Formula & Symmetry & System & Functional & Remark & E_surf [J m-2] \\
\hline
triuranium silicide & I4/mcm & (1 0 1) facet, U termination above USi & r2SCAN & - & 1.55 \\
V2P4S13 & P-1 & (1 0 -1) facet & r²SCAN+rVV10 & - & 0.10 \\
tantalum(V) nitride & Cmcm & (1 0 0) facet & r2SCAN & - & 1.44 \\
beta-Cu3Ti & - & (1 0 0) facet, Cu3Ti termination above Cu3Ti & r2SCAN & - & 1.94 \\
BiZnMg & P-3m1 & (01-11) facet & r²SCAN+rVV10 & - & 0.39 \\
Bi3Th5 & P63/mcm & (0001) facet & r²SCAN+rVV10 & - & 1.10 \\
Hg2SeTe & Pmn21 & (1 1 0) facet, 8.0 Å thick film & mBEEF & doubtful: it includes the strain energy of another functional's geometry & 0.19 \\
SrCd & Pm-3m & (321) surface & r2SCAN & - & 0.61 \\
TaFeMn2O6 & R3 & (10-17) facet & r²SCAN+U & - & 1.00 \\
PtRh2 & I4/mmm & (1 0 0) facet, 8.1 Å thick film & MACE-MPA-0 (machine-learned potential) & - & 2.28 \\
Zr4V3CrAs4 & P21/m & (100) surface & r2SCAN & - & 1.93 \\
yttrium hexaboride & Pm-3m & (2 1 1) facet & r2SCAN & - & 1.85 \\
Zn2ScSbO6 & R3 & (0001) surface & r2SCAN & - & 0.58 \\
Ta5Ba3O15 & P4/mbm & (0 0 1) facet & r2SCAN & - & 1.19 \\
Li4TeO5 & P-1 & (1 -1 3) facet, Li4TeO5 termination above Li4TeO5 & r2SCAN & - & 1.10 \\
GaBCH3F3 & P-3m1 & (11-22) facet & r²SCAN+D4 & perhaps lowered by a distortion & 0.05 \\
Ni2BiTe & P-6m2 & (11-22) surface, no spin & r²SCAN+rVV10 & - & 0.79 \\
In4Bi2S9 & P21/m & (1 0 0) facet, BiS3 termination above BiIn & r²SCAN+rVV10 & - & 0.61 \\
actinium oxide & C2/m & (1 0 0) facet & PBEsol & - & 0.82 \\
V2SiN2S2 & P-6m2 & (11-20) facet, 6.0 Å thick film & r2SCAN & - & 1.54 \\
magnesium pyrovanadate & C2/c & (0 1 1) facet, 2 O termination above O & r2SCAN & - & 0.65 \\
Ga6CdAs4Se4 & F-43m & (2 1 0) facet & r²SCAN+rVV10 & - & 0.71 \\
Co4ScSb2 & P42/mnm & (1 0 0) facet, 7.3 Å thick film & HSEsol & doubtful: it includes the strain energy of another functional's geometry & 1.15 \\
triclinic nickel metavanadate & - & (1 0 0) facet & r²SCAN+U & - & 0.72 \\
MoTa6PtLa8O32 & P1 & (0 0 1) facet & r2SCAN & - & 1.06 \\
LiLuMg18Se16S4 & P4/m & (001) surface & r²SCAN+rVV10 & - & 0.53 \\
CuNiTe & F-43m & (1 1 0) facet, 10.2 Å thick film & OFR2 & doubtful: it includes the strain energy of another functional's geometry & 0.80 \\
Fe5B6 & Cmmm & (131) surface, ending in B over Fe2B2 & r2SCAN & - & 1.81 \\
rock-salt CsBr & Fm-3m & (100) surface & r²SCAN+rVV10 & - & 0.15 \\
TiNbAl6 & C2/m & (010) surface, 5.7 Å film & PBEsol & - & 2.09 \\
Ir7Mg4As6 & Im-3m & (1 0 0) facet, a half layer of Mg4Ir2 termination above As & r2SCAN & - & 1.41 \\
Ni2Hf3Si3 & Cmcm & (0 0 1) facet, spin polarization neglected & r2SCAN & - & 2.28 \\